DFT results

compound	symmetry	method	result
ScZrTe4	P2/m	r2SCAN+rVV10	electric field gradient (EFG) Vzz at scandium nuclei -1.19 ×10²¹ V/m²; (Vxx − Vyy)/Vzz at the Sc site 0.36; Sc quadrupolar coupling constant CQ (absolute value) 6.35 MHz; highest NQR transition frequency for Sc 1.34 MHz; electric field gradient (EFG) Vzz at zirconium nuclei -2.81 ×10²¹ V/m²; (Vxx − Vyy)/Vzz at the Zr site 0.48
WMoSe3S	P-6m2, hexagonal	r2SCAN+rVV10	electric field gradient (EFG) Vzz at molybdenum nuclei -6.53 ×10²¹ V/m²; (Vxx − Vyy)/Vzz at the Mo site 0.00; Mo quadrupolar coupling constant CQ (absolute value) 3.47 MHz; highest NQR transition frequency for Mo 1.04 MHz; electric field gradient (EFG) Vzz at sulfur nuclei -5.55 ×10²¹ V/m²; (Vxx − Vyy)/Vzz at the S site 0.00
InGa2AlSe6	C2/c, monoclinic	r2SCAN+rVV10	electric field gradient (EFG) Vzz at indium nuclei -7.57 ×10²¹ V/m²; (Vxx − Vyy)/Vzz at the In site 0.01; In quadrupolar coupling constant CQ (absolute value) 141 MHz; highest NQR transition frequency for In 23.6 MHz; electric field gradient (EFG) Vzz at gallium nuclei 2.46 ×10²¹ V/m²; (Vxx − Vyy)/Vzz at the Ga site 0.93
K2BaBe2H8	R-3m, rhombohedral	r²SCAN	electric field gradient (EFG) Vzz at potassium nuclei 1.32 ×10²¹ V/m²; (Vxx − Vyy)/Vzz at the K site 0.00; K quadrupolar coupling constant CQ (absolute value) 1.93 MHz; highest NQR transition frequency for K 0.965 MHz; electric field gradient (EFG) Vzz at barium nuclei -5.67 ×10²¹ V/m²; (Vxx − Vyy)/Vzz at the Ba site 0.00
Ag2BiInS4	Pmn21	r2SCAN+rVV10	electric field gradient (EFG) Vzz at silver nuclei -4.06 ×10²¹ V/m²; (Vxx − Vyy)/Vzz at the Ag site 0.80; electric field gradient (EFG) Vzz at bismuth nuclei -12.3 ×10²¹ V/m²; (Vxx − Vyy)/Vzz at the Bi site 0.04; Bi quadrupolar coupling constant CQ (absolute value) 125 MHz; highest NQR transition frequency for Bi 20.9 MHz
Ti6Ni5Rh	C2/m, monoclinic	r²SCAN	electric field gradient (EFG) Vzz at rhodium nuclei 6.12 ×10²¹ V/m²; (Vxx − Vyy)/Vzz at the Rh site 0.82
Rb2Ba3Br8	C2/m, monoclinic	r2SCAN+rVV10	electric field gradient (EFG) Vzz at rubidium nuclei 1.02 ×10²¹ V/m²; (Vxx − Vyy)/Vzz at the Rb site 0.84; Rb quadrupolar coupling constant CQ (absolute value) 3.30 MHz; highest NQR transition frequency for Rb 1.84 MHz
K2Pa2Te5	Cmce, orthorhombic	r2SCAN+rVV10	electric field gradient (EFG) Vzz at potassium nuclei -0.98 ×10²¹ V/m²; (Vxx − Vyy)/Vzz at the K site 0.97; K quadrupolar coupling constant CQ (absolute value) 1.43 MHz; highest NQR transition frequency for K 0.820 MHz